DFT results

C2/m Ni3Sn4(001) on P-3m1 MgI2(0001); r2SCAN+rVV10 with HSE06 band edges (remark: this method failed a lab check: a barrier's change between two metals on one substrate); electron barrier 1.31 eV; hole barrier 2.83 eV
Si(110) contacted by PtZn; r2SCAN with HSE06 band edges (remark: this method failed its lab check); electron barrier 0.60 eV; hole barrier 0.52 eV
Nd(0001) on top of NdAlO₃(0001); r2SCAN+rVV10 with HSE06 band edges (remark: this method failed a lab check: a barrier's change between two metals on one substrate; 4f levels left out); electron barrier 1.29 eV; hole barrier 4.38 eV
Zn(0001)–1L-α-In₂Se₃ (tetrahedral In down) interface; r2SCAN+rVV10 with HSE06 band edges (remark: this method failed a lab check: a barrier's change between two contacts, against spectra); electron barrier 0.247 eV; hole barrier 1.29 eV
LaMg₃(111) on top of BaO₂H₂(10-1); r2SCAN+rVV10 with HSE06 band edges (remark: this method failed a lab check: a barrier's change between two metals on one substrate); electron barrier 1.38 eV; hole barrier 5.10 eV
polar orthorhombic hafnia-type ZrO₂(210) with a Zn(0001) overlayer; r2SCAN+rVV10 with HSE06 band edges; electron barrier 1.60 eV
P63/mmc RhTe(10-10) on Pm-3m KMgF3(110); r2SCAN+rVV10 with HSE06 band edges (remark: this method failed a lab check: a barrier's change between two metals on one substrate); electron barrier 4.61 eV; hole barrier 5.19 eV
AlB₂(10-12) on top of BiCuS₂(001); r2SCAN+rVV10 with HSE06 band edges (remark: this method failed a lab check: a barrier's change between two metals on one substrate); electron barrier 0.235 eV; hole barrier 0.967 eV
Rh(111)–1L-MoSe₂ interface; r2SCAN+rVV10 with HSE06 band edges (remark: this method failed a lab check: a barrier's change between two contacts, against spectra); electron barrier 0.920 eV; hole barrier 0.885 eV
Ga(010)–1L-GeS interface; r2SCAN+rVV10 with HSE06 band edges (remark: the sheet didn't stay whole; this method failed a lab check: a barrier's change between two contacts, against spectra); electron barrier 0.961 eV; hole barrier 1.438 eV
Zn(0001) on top of AlAs(110); r2SCAN+rVV10 with HSE06 band edges (remark: this method failed a lab check: a barrier's change between two metals on one substrate); electron barrier 0.888 eV; hole barrier 1.09 eV
GaN channel with an a-Si₀.₅Ta₀.₅O₁.₉₃N₀.₂₁ dielectric; r2SCAN with hybrid band edges (remark: a learned potential made the glass; this method failed a lab check: barrier for electrons); electron barrier 1.701 eV
amorphous Al0.5Ga0.5O0.91N0.39 on monolayer WS2; r2SCAN with hybrid band edges (remark: a learned potential made the glass; this method failed its lab check); electron barrier 0.538 eV; hole barrier 1.65 eV
HoMg(110) on top of BeSe(110); r2SCAN+rVV10 with HSE06 band edges (remark: this method failed a lab check: a barrier's change between two metals on one substrate; 4f levels left out); electron barrier 0.91 eV; hole barrier 2.43 eV
Ga(010)–1L-ZrS₂ interface; r2SCAN+rVV10 with HSE06 band edges (remark: this method failed a lab check: a barrier's change between two contacts, against spectra); electron barrier 0.375 eV; hole barrier 1.611 eV
P6/mmm YSi2(11-20) on P-3m1 Nd2O2Se(0001); r2SCAN+rVV10 with HSE06 band edges (remark: this method failed a lab check: a barrier's change between two metals on one substrate; 4f levels left out); electron barrier 0.66 eV; hole barrier 2.32 eV
Fm-3m VH2(111) on Pnma Sr2Sn(100); r2SCAN+rVV10 with HSE06 band edges (remark: this method failed a lab check: a barrier's change between two metals on one substrate); electron barrier 0.56 eV; hole barrier -0.03 eV
RuO₂(100) on top of tetragonal GeO₂(110), lattice match 2; r2SCAN+rVV10 with HSE06 band edges (remark: this method failed a lab check: a barrier's change between two metals on one substrate); electron barrier 0.181 eV; hole barrier 3.57 eV
6H-SiC(0001) contacted by ScAu; r2SCAN with HSE06 band edges (remark: this method failed its lab check); electron barrier 1.28 eV; hole barrier 1.63 eV
HfSi(210) on top of rhombohedral Ga₂O₃(01-12); r2SCAN+rVV10 with HSE06 band edges (remark: this method failed a lab check: a barrier's change between two metals on one substrate); electron barrier 0.36 eV; hole barrier 4.27 eV
Ti(10-11) on top of Be₂C(111); r2SCAN+rVV10 with HSE06 band edges (remark: this method failed a lab check: a barrier's change between two metals on one substrate); electron barrier 1.16 eV; hole barrier 0.752 eV
Pb(111) on Ca-ended CaSnO3(010) (orthorhombic perovskite structure); r2SCAN+rVV10 with HSE06 band edges; electron barrier 0.81 eV
Ta₃B₂(100) on top of La₂O₂Te(101); r2SCAN+rVV10 with HSE06 band edges (remark: this method failed a lab check: a barrier's change between two metals on one substrate); electron barrier 1.19 eV; hole barrier 1.42 eV
AlN(10-10) contacted by HfGe; r2SCAN with HSE06 band edges (remark: this method failed its lab check); electron barrier 2.24 eV; hole barrier 3.37 eV
MoB(001) on top of MgF₂(100); r2SCAN+rVV10 with HSE06 band edges (remark: this method failed a lab check: a barrier's change between two metals on one substrate); electron barrier 2.93 eV; hole barrier 6.71 eV
Fm-3m ZrN(100) on F-43m CdTe(100); r2SCAN+rVV10 with HSE06 band edges (remark: this method failed a lab check: a barrier's change between two metals on one substrate); electron barrier 0.06 eV; hole barrier 1.23 eV
GaN(0001) contacted by YSb; r2SCAN with HSE06 band edges (remark: this method failed its lab check); electron barrier 0.52 eV; hole barrier 2.63 eV
LaSn₃(110) on top of CdTe(110); r2SCAN+rVV10 with HSE06 band edges (remark: this method failed a lab check: a barrier's change between two metals on one substrate); electron barrier 0.0436 eV; hole barrier 1.25 eV
Cu on InP(110); r2SCAN with HSE06 band edges (remark: this method failed a lab check: a barrier's change between two contacts on one III–V crystal; this method failed a lab check: a barrier's change between two nitrides or other such compounds on Si or Ge); electron barrier 0.26 eV; hole barrier 1.07 eV [expt.: Cu on InP: Schottky barrier for electrons = 0.5 eV ((110) face, 300 K, n-type, chemically etched surface, Richardson plot), Schottky barrier for holes = 0.85 eV ((110) face, 300 K, p-type, chemically etched surface, I-V)]
CuSe₂(010) on top of AlGaN₂(100) [wurtzite (11-20)], lattice match 2; r2SCAN+rVV10 with HSE06 band edges (remark: this method failed a lab check: a barrier's change between two metals on one substrate); electron barrier 2.83 eV; hole barrier 1.56 eV
Bi(0001)–1L-SnS interface; r2SCAN+rVV10 with HSE06 band edges (remark: this method failed a lab check: a barrier's change between two contacts, against spectra); electron barrier 0.960 eV; hole barrier 1.18 eV
CrO₂(100) on top of MgO(100); r2SCAN+rVV10 with HSE06 band edges (remark: this method failed a lab check: a barrier's change between two metals on one substrate); electron barrier 5.33 eV; hole barrier 1.36 eV